DFT results

Q: What does DFT-r2SCAN give for Be2TeO (Cm, #8)?
A: The mean linear thermal expansion coefficient at 300 K is 6.805 10⁻⁶/K, the mean Grüneisen parameter at 300 K is 0.599, the heat capacity at constant pressure at 300 K is 71.64 J/(mol K) and the entropy at 298.15 K is 78.12 J/(mol K).

Q: What does DFT-r2SCAN give for CoGaAsO (P4/nmm, #129)?
A: The energy above hull is 436 meV/atom, the cohesive energy is 3.90 eV/atom, the states at Fermi level is 0.32 per eV per atom, the unenhanced Sommerfeld coefficient is 3.04 mJ/(mol K²) and the density is 5.83 g/cm³.

Q: What does DFT-r2SCAN give for CoNi4Pd3 (I4/mmm, #139)?
A: The energy above hull is 52 meV/atom, the cohesive energy is 4.42 eV/atom, the states at Fermi level is 1.01 per eV per atom, the unenhanced Sommerfeld coefficient is 19.04 mJ/(mol K²) and the density is 10.27 g/cm³.

Task: estimate the r2SCAN+rVV10 result for amorphous Al95Si5 oxynitride with 23% N (remark: a learned potential made the glass).
Answer: vibrational entropy at 300 K 1.53 k_B per atom and zero-point energy 93.0 meV/atom

Q: What does r2SCAN+U give for MnGe(BO3)2 (R-3, #148)?
A: The vibrational entropy (50 K) is 4 J/(mol K), the vibrational entropy (100 K) is 23 J/(mol K), the vibrational entropy (200 K) is 77 J/(mol K), the vibrational entropy (298 K) is 129 J/(mol K), the vibrational entropy (600 K) is 257 J/(mol K) and the vibrational entropy (1000 K) is 370 J/(mol K).

Q: What does DFT-r2SCAN give for Ca6Zn2Al (Immm, #71)?
A: The energy above hull is 19 meV/atom, the cohesive energy is 2.28 eV/atom, the states at Fermi level is 0.61 per eV per atom, the unenhanced Sommerfeld coefficient is 12.96 mJ/(mol K²) and the density is 2.38 g/cm³.

Q: What does DFT-r2SCAN give for PtAuBi (F-43m, #216)?
A: The energy above hull is 96 meV/atom, the cohesive energy is 3.88 eV/atom, the states at Fermi level is 0.38 per eV per atom, the unenhanced Sommerfeld coefficient is 2.67 mJ/(mol K²), the density is 14.72 g/cm³ and the formation energy with spin-orbit coupling is 0.014 eV/atom.

Q: What does r2SCAN+U give for KCaUCl6 (P-31c, #163)?
A: The vibrational entropy (50 K) is 72.9 J/(mol K), the vibrational entropy (100 K) is 162.9 J/(mol K), the vibrational entropy (200 K) is 290.7 J/(mol K), the vibrational entropy (298 K) is 375.3 J/(mol K), the vibrational entropy (600 K) is 528.3 J/(mol K) and the vibrational entropy (1000 K) is 641.7 J/(mol K).